Calculated properties

At the DFT-r2SCAN level, calcium ferrite-type magnesium aluminate (#62) (remark: the crystal is unstable) shows an energy released on reaction with ice of 0.46 eV per molecule.